Calculated properties

AlS3Y in Pnma, (1 2 1) slab, outermost layer 3 S, subsurface S, from the bulk band edges; HSE06; conduction band minimum below the vacuum level 3.96 eV
HfTiB4 in Immm; r2SCAN; hafnium electric field gradient (V_zz) 8.64 ×10²¹ V/m²; EFG asymmetry parameter η at the Hf site 0.14; Hf quadrupolar coupling magnitude 704 MHz; highest pure quadrupole resonance frequency of hafnium 151 MHz; titanium electric field gradient (V_zz) 2.50 ×10²¹ V/m²; EFG asymmetry parameter η at the Ti site 0.07
Cd3Se2Te in Fdd2; r²SCAN+rVV10; single-crystal elastic constant C44 21.0 GPa; single-crystal elastic constant C55 21.0 GPa; single-crystal elastic constant C66 7.9 GPa
ordered Sc0.25Al0.75N in P3m1, biaxially strained by -1% in the (0001) plane; PBEsol; calculated band gap E_g 2.97 eV
Sr6Sb3O2 in I4/mmm; r²SCAN+rVV10; worst-axis resistivity scaling figure of merit ρ_0 × λ 122 ×10⁻¹⁶ Ω m²
STeW in Pm; r²SCAN+D3(BJ); cell volume per atom 21.8 Å3/atom
BiCaCuS3 in P21/m; r2SCAN; energy spacing of the two uppermost valence bands 0.16 eV
alpha-KMo2O13P3; r²SCAN+U; asymptotic Curie temperature 1.8 K
NaPrO2 in I41/amd, N on O's site, in the growth that favours it most; r²SCAN with HSE06 band edges (remark: further charges may be stable); formation energy (E_F = E_g/2) 1.54 eV
CuAuGa2O4 in P-6m2; r2SCAN; electron effective mass m* 0.47 m_0
Dy2OS2 in P21/c, N-on-O substitution; HSE06 (remark: further charges may be stable; 4f levels left out); ε(+3/+1) − E_v 0.30 eV; E_c − ε(+3/+1) 3.24 eV; ε(+1/-1) − E_v 0.92 eV; E_c − ε(+1/-1) 2.62 eV
CeF8Li2Pu in I-4; r²SCAN+U; cell volume per atom 13.3 Å3/atom